Simulation summary

1. Sc3RhGaAl2Ge2 in Amm2, #38: r2SCAN total e–ph coupling constant 0.29, share of the total EPC constant due to the three lowest-frequency phonon branches 16 %, superconducting critical temperature Tc 0.00 K, anisotropic superconducting transition temperature 0.00 K, phonon-enhanced Sommerfeld coefficient 7.9 mJ/(K² mol of formula units), DOS at EF summed over both spin channels 0.29 per eV per atom
2. Hf2S (dihafnium sulfide) in P-3m1, #164: r2SCAN total e–ph coupling constant 0.21, share of the total EPC constant due to the three lowest-frequency phonon branches 42 %, superconducting critical temperature Tc 0.00 K, anisotropic superconducting transition temperature 0.00 K, phonon-enhanced Sommerfeld coefficient 2.0 mJ/(K² mol of formula units), DOS at EF summed over both spin channels 0.23 per eV per atom